First-principles data

We ran DFT (PBEsol) on CuNi₂Co₂ (R3̄m, no. 166) and found that its cell volume (hexagonal axes, 15 atoms) is 158.6 Å³.
When Rb5KMo2Se8 (P-42m) is calculated with DFT (PBEsol), the cell volume is 536.5 Å³ and the number of formula units Z is 1.
When LaPtBN (P4/nmm) is calculated with optPBE-vdW, the cell volume (Z = 2) is 118.1 Å³.
When UCaP₂ (R3̄m, no. 166) is calculated with DFT (r2SCAN), the cell volume (hexagonal axes) is 289.1 Å³, the number of formula units Z is 3 and the volume per atom is 24.09 Å³.
We ran rev-vdW-DF2 on B32 InLi and found that its cell volume (Z = 8) is 321.0 Å³ and its volume per atom is 20.06 Å³.
When Co4Ir5 (Immm) is calculated with DFT (r2SCAN), the cell volume is 231.7 Å³ and the number of formula units Z is 2.
We ran MACE-MPA-0 (machine-learned potential) on PbRh₃Mo₁₂ (Fm3̄, no. 202) and found that its cell volume (Z = 4) is 1023 Å³.
When BaCaPdO4 (P2/m) is calculated with MACE-MPA-0 (machine-learned potential), the cell volume is 119.3 Å³, the number of formula units Z is 1 and the volume per atom is 17.04 Å³.
We ran PW91 on α-thallium (remark: doubtful: the k-mesh, or the interpolation on it, may be too coarse) and found that its cell volume is 61.82 Å³, its number of atoms in the cell is 2 and its volume per atom is 30.91 Å³.
We ran DFT (r2SCAN) on Pd₂Sc₂Ge₃ (Cmcm, no. 63) and found that its cell volume (Z = 4) is 491.4 Å³ and its volume per atom is 17.55 Å³.
When CsMgI3 (P63/mmc) is calculated with hybrid DFT (HSE06), the cell volume is 427.3 Å³, the number of formula units Z is 2 and the volume per atom is 42.73 Å³.
When Be₇B (Fm3̄m, no. 225) is calculated with DFT (r2SCAN), the cell volume (Z = 4) is 244.8 Å³.
We ran DFT (r2SCAN) on Li2BeSiS4 (I-42m) and found that its cell volume is 281.3 Å³ and its number of formula units Z is 2.
We ran DFT (r2SCAN) on Na3VO4·3H2O (R3) and found that its cell volume (hexagonal axes) is 475.3 Å³ and its number of formula units Z is 3.
We ran MACE-MPA-0 (machine-learned potential) on NbSc₂PbO₆ (R32, no. 155) and found that its cell volume (hexagonal axes) is 400.6 Å³ and its number of formula units Z is 3.
We ran HSE06+D3(BJ) on VHfBr₆ (P3̄1m, no. 162) and found that its cell volume is 231.0 Å³, its number of atoms in the cell is 8 and its volume per atom is 28.87 Å³.
When ThCr2Si2-type Co₂SrSi₂ is calculated with DFT (r2SCAN), the cell volume (Z = 2) is 165.4 Å³.
We ran LAK on PtVNb₆ (Pm3̄, no. 200) and found that its cell volume is 143.5 Å³, its number of atoms in the cell is 8 and its volume per atom is 17.93 Å³.
We ran MACE-MPA-0 (machine-learned potential) on GaAu₃Mg₃Sb (R3m, no. 160) and found that its cell volume (hexagonal axes) is 501.4 Å³ and its number of formula units Z is 3.
When Ga₂ZrGe (I4/mmm, no. 139) is calculated with DFT (r2SCAN), the cell volume (8 atoms) is 138.7 Å³ and the volume per atom is 17.34 Å³.
We ran r2SCAN+rVV10 on Hg₄CdSeTe₄ (Imm2, no. 44) and found that its cell volume is 668.5 Å³, its number of atoms in the cell is 20 and its volume per atom is 33.42 Å³.
We ran DFT (PBEsol) on LaRu2SiAs (I4mm) and found that its cell volume (Z = 2) is 176.9 Å³.
We ran DFT (PBEsol) on HgMgSi₂As₄ (C2, no. 5) and found that its cell volume is 377.7 Å³ and its number of formula units Z is 2.
We ran MACE-MPA-0 (machine-learned potential) on Pt₂PdPbO₆ (Cmmm, no. 65) and found that its cell volume (20 atoms) is 257.6 Å³ and its volume per atom is 12.88 Å³.
When KCs₂OI (P4/mmm, no. 123) is calculated with DFT (PBEsol), the cell volume is 180.9 Å³ and the number of atoms in the cell is 5.
We ran PET-MAD-S 1.6 (machine-learned potential) on In4NAs3 (P3m1) and found that its cell volume (8 atoms) is 199.1 Å³ and its volume per atom is 24.89 Å³.
When AgCuBa₂N (P4/mmm, no. 123) is calculated with DFT (PBEsol), the cell volume (5 atoms) is 119.0 Å³.
When Cs₄Cl₃Br (I4/mmm, no. 139) is calculated with MACE-MPA-0 (machine-learned potential), the cell volume is 722.8 Å³ and the number of atoms in the cell is 16.
When chalcopyrite lithium indium telluride (I4̄2d, no. 122) is calculated with HISS, the cell volume is 524.5 Å³, the number of formula units Z is 4 and the volume per atom is 32.78 Å³.
When ZrLi₂RbKTe₄ (P2, no. 3) is calculated with DFT (LDA), the cell volume is 288.4 Å³ and the number of atoms in the cell is 9.
When Zr₃CN (R3m, no. 160) is calculated with DFT (LDA), the cell volume (hexagonal axes, 15 atoms) is 216.3 Å³ and the volume per atom is 14.42 Å³.
When InCo₂ (P6₃/mmc, no. 194) is calculated with hybrid DFT (HSE06) (remark: doubtful: the run may have ended in a false, metastable or unconverged electronic or spin state), the cell volume is 93.68 Å³ and the number of atoms in the cell is 6.